First-principles data

## Zr₂VAl₃ (R-3m)
GGA-PBEsol results
net spin moment: 0.0 Bohr magnetons per atom

## Y₃MgC (Pm-3m)
r²SCAN results
net spin moment: 0.2 Bohr magnetons per atom

## Co₂B (Pnma)
r²SCAN results
net spin moment: 0.7 Bohr magnetons per atom
lab value: Co2B (Al2Cu type, I4/mcm): saturation moment per atom 0.507 μB (bulk magnetic measurements)

## MoFe₆Al₅ (Cmmm)
r²SCAN results
net spin moment: 0.0 Bohr magnetons per atom

## Mn₂AlPt (P4/mmm)
GGA-PBEsol results
remark: not the ground state
net spin moment: 1.2 Bohr magnetons per atom

## MnW3(PO4)6 (R3)
r²SCAN+U results
net spin moment: 0.2 Bohr magnetons per atom

## Heusler NbCo2Al (Fm-3m), at 2 GPa
PBEsol+SOC results
remark: doubtful: the smearing may have much effect on the result
net spin moment: 0.5 Bohr magnetons per atom
lab value: NbCo2Al (L2_1, Fm-3m) at ambient pressure: saturation moment per atom 0.338 μB

## Pt₂AgCd₄ (R-3m)
r²SCAN results
net spin moment: 0.0 Bohr magnetons per atom

## TlRhGeS₄ (R-3)
r²SCAN results
net spin moment: 0.0 Bohr magnetons per atom

## BaSrHgGe (P4/nmm)
r²SCAN results
net spin moment: 0.0 Bohr magnetons per atom

## MnPtGeO₆ (P-31c)
r²SCAN+U results
net spin moment: 0.3 Bohr magnetons per atom

## Rb2CaH4 (I4/mmm)
r²SCAN results
net spin moment: 0.0 Bohr magnetons per atom

## ZrTiI6 (C2/m)
r²SCAN+U+rVV10 results
net spin moment: 0.0 Bohr magnetons per atom

## ScFeGe (P4/nmm)
r²SCAN results
net spin moment: 0.0 Bohr magnetons per atom

## Sr₅In₄ (Pnma)
r²SCAN results
remark: the magnetic order is undecided
net spin moment: 0.0 Bohr magnetons per atom

## Sr6P2NSe (P21/c)
r²SCAN+rVV10 results
net spin moment: 0.1 Bohr magnetons per atom